## Ca2VO3 in Immm
r2SCAN+SOC results
V orbital magnetic moment (spin quantization axis along c): -0.027 μB

## VRhGe in P4/nmm
r2SCAN+SOC results
V orbital magnetic moment (spin quantization axis along c): -0.008 μB

## V5Mo4Au in P4/mmm
r2SCAN+SOC results
Au orbital magnetic moment (spin quantization axis along c): 0.008 μB
gold orbital moment m_orb for S ∥ a: 0.012 μB

## TiNbV in P4/nmm
r2SCAN+SOC results
V orbital magnetic moment (spin quantization axis along c): -0.020 μB
vanadium orbital moment m_orb for S ∥ a: -0.021 μB

## BaFe2Ga9 in P6/mmm
r2SCAN+SOC results
Fe orbital magnetic moment (spin quantization axis along c): 0.038 μB
iron orbital moment m_orb for S ∥ a: 0.039 μB

## Rb2GeVF6 in Fm-3m
r2SCAN+SOC results
vanadium orbital moment m_orb for S ∥ a: -0.028 μB

## ScVSn in P4/nmm
r2SCAN+SOC results
V orbital magnetic moment (spin quantization axis along c): -0.030 μB
vanadium orbital moment m_orb for S ∥ a: -0.029 μB

## YCo4Zn8 in I4/mmm
r2SCAN+SOC results
Co orbital magnetic moment (spin quantization axis along c): 0.067 μB
cobalt orbital moment m_orb for S ∥ a: 0.069 μB